First-principles data

At the r2SCAN+rVV10 with HSE06 band edges level, F on Se's site in SiSe2 (I-42d) shows an E_ZPL (electron capture, initial charge +1) of 1.89 eV, a reorganization energy for electron capture by the q = +1 defect of 0.78 eV, a mean energy of the phonons coupled to electron capture by a center of charge +1 of 20 meV, a lower bound on the electron–phonon coupling strength (Huang–Rhys S) for electron capture at defect charge +1 of 38.4, a classical CC-diagram barrier to nonradiative electron trapping by a defect of charge +1 of 0.40 eV and a PL peak position for radiative electron capture by the +1 charge state of 1.11 eV.

According to r2SCAN with HSE06 band edges, a missing Mo atom (VMo) in RuMo₂Se₄ (P1̄) (site 2i at 0.26 0.46 0.59) (remark: further charges may be stable) has a ZPL position for hole capture by a center of charge -2 of 0.55 eV, a Franck–Condon shift for hole capture at charge -2 of 0.09 eV, a mean phonon energy ħω for hole capture at q = -2 of 21 meV, a Huang–Rhys factor (lower bound) for hole capture in the -2 charge state of 4.2, a classical barrier for nonradiative hole capture in charge state -2 of 0.61 eV and an E_em (radiative h⁺ capture, initial charge -2) of 0.46 eV.

At the HSE06 level, a missing O atom (VO) in wurtzite beryllium oxide (remark: further charges may be stable) shows an E_ZPL (electron capture, initial charge +1) of 5.48 eV, a reorganization energy for electron capture by the q = +1 defect of 1.91 eV, a mean energy of the phonons coupled to electron capture by a center of charge +1 of 90 meV, a lower bound on the electron–phonon coupling strength (Huang–Rhys S) for electron capture at defect charge +1 of 21.3, a classical CC-diagram barrier to nonradiative electron trapping by a defect of charge +1 of 1.66 eV and a PL peak position for radiative electron capture by the +1 charge state of 3.56 eV.

At the r2SCAN with HSE06 band edges level, a Si-for-vanadium substitution (Si_V) in BiZn₂VO₆ (P1̄) (remark: further charges may be stable) shows an E_ZPL (electron capture, initial charge 0) of 3.11 eV, a reorganization energy for electron capture by the q = 0 defect of 0.83 eV, a mean energy of the phonons coupled to electron capture by a center of charge 0 of 45 meV, a lower bound on the electron–phonon coupling strength (Huang–Rhys S) for electron capture at defect charge 0 of 18.5, a classical CC-diagram barrier to nonradiative electron trapping by a defect of charge 0 of 1.57 eV and a PL peak position for radiative electron capture by the 0 charge state of 2.28 eV.